Within PBEsol+DMFT, Sc3VIr4 [R-3m] is found to have a Sommerfeld coefficient γ of 42.704 mJ/(mol K²). RuPb2 [I4/mcm] was studied in PBEsol+DMFT, where its Sommerfeld coefficient γ equals 6.972 mJ/(mol K²). ZrV2S2Se4 [C2] was studied in PBEsol+DMFT, where its Sommerfeld coefficient γ equals 52.731 mJ/(mol K²). Hf3TiBi2As2 [P-6m2] was studied in PBEsol+DMFT, where its Sommerfeld coefficient γ equals 5.576 mJ/(mol K²). Within PBEsol+DMFT, a CoIn5(100) slab [I4/mcm] (3.5-Å-thick slab) is found to have a Sommerfeld coefficient γ of 22.092 mJ/(mol K²). W2CoPtNi2 [P4mm] was studied in PBEsol+DMFT, where its Sommerfeld coefficient γ equals 23.058 mJ/(mol K²). Ti4IrAu [P4/mmm] was studied in PBEsol+DMFT, where its Sommerfeld coefficient γ equals 8.604 mJ/(mol K²). Within PBEsol+DMFT, Hf2NiSi2 [Immm] (constrained to the Hf2PdSi2 lattice) is found to have a Sommerfeld coefficient γ of 9.590 mJ/(mol K²).